* SrMoO4(112) (scheelite type)–Cu(111) interface: r2SCAN+rVV10 (remark: this method failed a lab check: a work of adhesion's change between two substrates) interfacial cleavage energy 0.72 J/m², W_ad (capped at 2γ_metal) 0.72 J/m², contact angle θ 128 degrees
* tetragonal Sr4As2O(001)/orthorhombic AlInN2(010) [wurtzite (10-10)] junction: r2SCAN+rVV10 work of separation (WoS) 1.24 J/m², shortest distance across the interface 2.40 Å, potential step due to the interface dipole -1.36 eV
* hexagonal Pr(0001)/tetragonal Mn2Au(103) junction: r2SCAN+rVV10 work of separation (WoS) 2.57 J/m², shortest distance across the interface 2.93 Å, V_CPD -1.11 eV
* cubic KBr(100)/tetragonal Ca4As2O(001) junction: r2SCAN+rVV10 work of separation (WoS) 0.710 J/m², shortest distance across the interface 2.98 Å, potential step due to the interface dipole -0.673 eV
* cubic InAs(110)/cubic RbCaF3(110) junction: r2SCAN+rVV10 work of separation (WoS) 0.78 J/m², shortest distance across the interface 2.19 Å, potential step due to the interface dipole 1.04 eV
* cubic Ge(110)/cubic ErNiSb(110) junction, fit 2: r2SCAN+rVV10 work of separation (WoS) 1.92 J/m², shortest distance across the interface 2.35 Å
* 1T-PtTe2(0001)/cubic TiRu(100) junction: r2SCAN+rVV10 work of separation (WoS) 2.18 J/m², shortest distance across the interface 2.63 Å, V_CPD 0.42 eV
* B2 HoMg(100)/bcc W(110) junction, fit 2: r2SCAN+rVV10 work of separation (WoS) 3.28 J/m², shortest distance across the interface 2.87 Å, V_CPD -1.94 eV